VNi [P4/mmm] by TM → cell volume 23.22 Å³, number of atoms in the cell 2
YAlN2 [R3m] by PET-OMAD-S (machine-learned potential) → cell volume V (hexagonal axes) 169.3 Å³, number of atoms in the cell 12, volume per atom 14.11 Å³
GeRuO4 [Cmmm] by r²SCAN → unit cell volume 120.2 Å³, number of formula units Z 2
MoAs [P-6m2] by DFT-LDA → conventional cell volume 31.20 Å³, number of atoms in the cell 2, volume per atom 15.60 Å³
w-BAs by GGA-PBEsol → cell volume (Z = 2) 54.12 Å³
MgZn2S2Se [P3m1] by GGA-PBEsol → conventional cell volume (6 atoms) 128.3 Å³, volume per atom 21.38 Å³
Rh2Sn3Ge [Fmm2] by BEEF-vdW → unit cell volume 471.0 Å³, number of formula units Z 4, volume per atom 19.63 Å³
Ac2ZnTiO6 [Fm-3m] by r²SCAN → cell volume V (40 atoms) 508.4 Å³